Simulation summary

CuCsSe (space group No. 194); PET-OMAD-S (machine-learned potential); B0 40 GPa
La3SnO6 (space group Cmc21); HSE06+SOC; intrinsic b-axis conductivity per unit relaxation time (σb/τ) at room temperature 2.2 ×10¹⁸ per Ω m s
Ti5ZnGa4 (space group P4/mmm); r²SCAN; elastic constant C11 223 GPa; elastic constant C12 59.3 GPa; elastic constant C13 92.2 GPa; elastic constant C33 185 GPa; elastic constant C44 114 GPa; elastic constant C66 51.7 GPa
NpMgLi2Se4 (space group No. 10), 237Np Mössbauer spectrum; r²SCAN; isomer shift at Np nuclei (NpAl2 standard) -1 mm/s
MoSi2N4/MoSeS heterobilayer; HSE06 with r²SCAN's spin-orbit shift; calculated energy gap of the bottom layer 1.94 eV; calculated energy gap of the top layer 2.40 eV
HgNi6O7 (space group P-3m1), (01-13) surface; r²SCAN+U; surface energy 1.10 J m⁻²
GaInTi6 (space group No. 187); r²SCAN; net magnetization 0.00 μB per atom
Fm-3m PtSn2(110) on Fm-3m PbSe(100); r²SCAN+rVV10 (remark: this method failed a lab check: work of separation); work of separation 0.59 J m⁻²
B2Al4P5As (space group No. 156), +0.75% biaxial strain in the (0001) plane; HSE06; lowest zone-center optical phonon frequency (negative if imaginary) 62.71 1/cm
Zn3Li4 (space group No. 139); WC; electronic DOS in a window of about ±0.2 eV centered on the Fermi energy 0.304 states/eV per atom
P4/nmm WO3(001) on Cmc21 Bi2SiO5(100); r²SCAN+rVV10; shortest interfacial contact distance 2.06 Å
AuYBaSi3 (space group No. 69); r²SCAN; Bader partial charge averaged over Ba sites 1.18 e; Bader partial charge averaged over Y sites 1.75 e; Bader partial charge averaged over Au sites -1.63 e; Bader partial charge averaged over Si sites -0.43 e
Ba3BAsS7 (space group No. 62); HSE06; calculated band gap 2.52 eV
PbHf2 (space group No. 140); MS-B86bl; cell volume per atom 22.8 Å³/atom
AgTlK2Cl6 (space group No. 14); r²SCAN+rVV10; average Bader volume of K 21.0 Å^3; average Bader volume of Tl 18.0 Å^3; average Bader volume of Ag 18.3 Å^3; average Bader volume of Cl 31.1 Å^3
ZnP4 (space group P41212), O on P's site, site 8b at 0.01 0.9 0.13, in the growth that favours it most; r²SCAN with HSE06 band edges (remark: further charges may be stable); formation energy (EF = Eg/2) 1.45 eV